Computed values

## trigonal LiAgBi2Se4 (space group P-3m1)
r2SCAN+rVV10 results
cell volume V: 195.6 Å³
number of formula units Z: 1

## double perovskite barium indium niobate
HSE06 results
cell volume V: 568.4 Å³
number of formula units Z: 4
volume per atom: 14.21 Å³

## NaLi3(SO4)2 (space group P1)
HSE06 results
cell volume V (14 atoms): 173.9 Å³

## monoclinic Mn2O(BO3) (space group P21/c)
r2SCAN+U results
cell volume V: 288.7 Å³
number of atoms in the cell: 28

## orthorhombic Cu3SbTe4 (space group Pmn21)
PET-MAD-S 1.6 (machine-learned potential) results
cell volume V (Z = 2): 449.1 Å³

## trigonal Tl2Ca4O5 (space group P-3m1)
r2SCAN+rVV10 results
cell volume V (11 atoms): 175.7 Å³

## cubic Cs3ReH6 (space group Fm-3m)
SCAN+rVV10 results
cell volume V: 774.0 Å³
number of atoms in the cell: 40
volume per atom: 19.35 Å³

## CuGaBr4 (space group C2)
PBEsol+D3(BJ) results
cell volume V: 314.4 Å³
number of formula units Z: 2

## LiBaAgHfS4 (space group P-42c)
r²SCAN results
cell volume V (Z = 2): 391.5 Å³

## tetragonal Sc5P4S (space group I4/m)
r²SCAN results
cell volume V (Z = 2): 371.4 Å³

## tetragonal TiNiCu (space group I4mm)
PET-OMat-S (machine-learned potential) results
cell volume V: 77.45 Å³
number of atoms in the cell: 6

## monoclinic Li2Ba3CaSi2N6 (space group Cc)
r²SCAN results
cell volume V: 902.2 Å³
number of formula units Z: 4

## cubic PtPd6Ag (space group Fm-3m)
r2SCAN+SOC results
cell volume V: 485.7 Å³
number of formula units Z: 4

## cubic TlBiF6 (space group Fm-3m)
r²SCAN results
cell volume V (Z = 4): 831.0 Å³

## rhombohedral SrAu2Ga (space group R-3m)
r²SCAN results
cell volume V (hexagonal axes, Z = 3): 284.5 Å³

## tetragonal FeNiPt2 (space group P4/mmm)
r2SCAN+rVV10 results
cell volume V: 53.52 Å³
number of formula units Z: 1
volume per atom: 13.38 Å³